Crystal & Space group & Theory & Result \\
\hline
Ti-Nb-Rh compound TiNb2Rh3 & P4/mmm & PBEsol & unit-cell volume 90.16 Å³; number of atoms in the cell 6 \\
ordered Si0.5Ge2.5N4 & Pm & PET-OMAD-S (machine-learned potential) & unit cell volume (14 atoms) 168.5 Å³; volume per atom 12.04 Å³ \\
Ti2AlN & P63/mmc & r2SCAN & unit cell volume (Z = 2) 104.5 Å³ \\
GaAl2BSb4 & R3m & SCAN+rVV10 & conventional cell volume (hexagonal axes, 24 atoms) 630.6 Å³ \\
Tl2PtS2 & Immm & r²SCAN+rVV10 & unit cell volume 238.8 Å³; number of formula units Z 2; volume per atom 23.88 Å³ \\
Ba2LaSbO6 & C2/m & r2SCAN & conventional cell volume (20 atoms) 323.2 Å³ \\
Fe-Pt-Ni compound Fe2Pt3Ni3 & Cm & PBEsol & unit-cell volume 202.7 Å³; number of formula units Z 2 \\
Na2LiUBr6 & P21/c & r²SCAN+U & volume of the conventional unit cell (Z = 2) 586.0 Å³ \\